r2SCAN predicts that NaCu(SO4)2 (C2/m) has an energy above the hull (EAH) of 27 meV atom⁻¹, an atomization energy per atom of 4.19 eV per atom and a ρ of 3.26 g cm⁻³. r2SCAN+rVV10 predicts that Cs6SrBr8 (R-3) has an energy above the hull (EAH) of 35 meV atom⁻¹, an atomization energy per atom of 3.34 eV per atom and a ρ of 3.91 g cm⁻³. r2SCAN+U gives NiGa2GeO6 (C2/c) an energy above the hull (EAH) of 30 meV atom⁻¹ and a ρ of 5.87 g cm⁻³. r2SCAN+rVV10 gives Zn2Sn2Sb3As (C2) an energy above the hull (EAH) of 11 meV atom⁻¹, an atomization energy per atom of 2.83 eV per atom, a ρ of 5.70 g cm⁻³ and an E_form (SOC) of -0.113 eV per atom. r2SCAN+rVV10 predicts that SrAl4Te7 (Pmn2_1) has an energy above the hull (EAH) of 57 meV atom⁻¹, an atomization energy per atom of 3.62 eV per atom, a ρ of 4.43 g cm⁻³ and an E_form (SOC) of -0.735 eV per atom. r2SCAN predicts that ThZrGe2O8 (I-4m2) has an energy above the hull (EAH) of 58 meV atom⁻¹, an atomization energy per atom of 6.36 eV per atom, a ρ of 6.31 g cm⁻³ and an E_form (SOC) of -2.851 eV per atom. r2SCAN gives BaNiO2 (Cmcm) an energy above the hull (EAH) of 0.0 meV atom⁻¹, an atomization energy per atom of 5.16 eV per atom and a ρ of 6.04 g cm⁻³. r2SCAN+rVV10 gives C18H22N2O4 (P-1) an energy above the hull (EAH) of 138 meV atom⁻¹, an atomization energy per atom of 4.85 eV per atom and a ρ of 1.42 g cm⁻³. r2SCAN gives Cs2TeF7 (C2/c) an energy above the hull (EAH) of 42 meV atom⁻¹, an atomization energy per atom of 3.49 eV per atom, a ρ of 4.56 g cm⁻³ and an E_form (SOC) of -2.505 eV per atom. r2SCAN+rVV10 gives C16H13NO4 (P-1) an energy above the hull (EAH) of 333 meV atom⁻¹, an atomization energy per atom of 5.10 eV per atom and a ρ of 1.52 g cm⁻³. r2SCAN gives La4Cu3MoO12 (P21/m) an energy above the hull (EAH) of 21 meV atom⁻¹, an atomization energy per atom of 5.93 eV per atom and a ρ of 5.75 g cm⁻³. r2SCAN+rVV10 gives K3Ag3MgBr8 (R-3m) an energy above the hull (EAH) of 44 meV atom⁻¹, an atomization energy per atom of 3.00 eV per atom and a ρ of 4.12 g cm⁻³.